Computed values

Compound & Space group & Functional & Remark & Result \\
\hline
K$_3$Ta$_2$AsS$_{11}$ & Cc & r2SCAN+rVV10 & - & total spin moment 0.00 μB/formula unit \\
PdMo$_{13}$S$_{26}$ & P$\bar{3}$ & HSE06+D3 & - & total magnetic moment per formula unit 0.00 μB \\
Lu$_2$Re$_2$Al & Cmmm & r²SCAN & - & magnetic moment 0.00 μB/formula unit \\
LiCaBi$_2$ & Fm$\bar{3}$m & r²SCAN & - & net magnetic moment per formula unit 0.00 μB \\
DyBi$_3$O$_6$ & R$\bar{3}$ & r²SCAN & 4f moments left out & total magnetic moment 0.00 μB per formula unit \\
Mo$_2$Os$_2$N & R$\bar{3}$m & vdW-DF-cx & - & net magnetic moment per formula unit 0.00 μB \\
Co$_4$Pd$_4$PtCu$_4$ & I4/m & BEEF-vdW & another spin order may be lower & net magnetic moment per formula unit 8.42 μB \\
ZrNbGa$_6$ & P4/mmm & r²SCAN & - & magnetic moment 0.00 μB per formula unit \\
BaZn(CO3)2 & R-3 & r2SCAN+rVV10 & - & magnetic moment per formula unit 0.00 μB \\
CaCr2B2O7 & R-3c & r²SCAN & - & net magnetic moment 0.00 μB per formula unit \\
Cu2AsO4 & I41/amd & r²SCAN & - & total spin moment per formula unit 1.00 μB \\
inverse Heusler Fe$_2$CoGe & - & r²SCAN & - & total magnetic moment per formula unit 5.91 μB \\
LiBaYP$_2$ & I$\bar{4}$m2 & HSEsol & - & total magnetic moment 0.00 μB per formula unit \\
Na2PdH3 & Fmm2 & HSE & - & net magnetic moment 0.00 μB/formula unit \\
Al$_2$Cr$_3$O$_{12}$ & R$\bar{3}$ & r²SCAN & - & total magnetic moment per formula unit 0.00 μB \\
NiPtS$_2$ & Pm & r2SCAN+rVV10 & - & net magnetic moment per formula unit 0.00 μB \\
LuFeSn & F$\bar{4}$3m & r²SCAN & - & total magnetic moment 0.00 μB/formula unit \\
Pd2Se3 & R-3m & r2SCAN+rVV10 & - & total spin moment per formula unit 0.00 μB \\
CaZnOS & P63mc & HSE & - & magnetic moment per formula unit 0.00 μB \\
Sm$_4$Mn$_3$Sb$_2$O$_6$ & I4/mmm & r²SCAN & 4f moments left out & net magnetic moment per formula unit 0.00 μB \\
AgSnSe$_2$ & R$\bar{3}$m & r2SCAN+rVV10 & - & magnetic moment per formula unit 0.00 μB \\
TaNi$_9$Sb$_2$ & P4/mmm & r²SCAN & the magnetic order is undecided & total spin moment 0.00 μB per formula unit \\
Sr$_3$Cr$_2$O$_8$ & R$\bar{3}$m & r2SCANh & - & net magnetic moment per formula unit 2.00 μB \\
TiSi$_7$C$_8$ & F$\bar{4}$3m & r2SCAN+rVV10 & - & total spin moment 0.00 μB per formula unit \\